First-principles data

Crystal & Symmetry & Method & Result \\
\hline
HfTiSi & Ima2, #46 & LDA & conventional cell volume (Z = 4) 195.9 Å³ \\
Sc3Pt2In3 & P-62m & r2SCAN & conventional cell volume (Z = 1) 161.9 Å³ \\
FeInVF6 & C2, #5 & r2SCAN+U & conventional cell volume (Z = 2) 298.6 Å³ \\
Be10ZnCdO12 & P1, #1 & MACE-MPA-0 (machine-learned potential) & conventional cell volume 196.3 Å³; number of formula units Z 1 \\
BiNbO4 & Cmc21, #36 & SevenNet-l3i5 (machine-learned potential) & conventional cell volume 351.5 Å³; number of formula units Z 4 \\
LiBa2AuAs2 & P-6m2, #187 & PET-OMAD-S (machine-learned potential) & conventional cell volume 158.9 Å³; number of formula units Z 1 \\
RbNiNpSe3 & P21/m & r2SCAN+rVV10 & conventional cell volume 346.0 Å³; number of formula units Z 2 \\
Rb2AsOF5 & I4mm & r2SCAN & conventional cell volume (Z = 2) 313.5 Å³ \\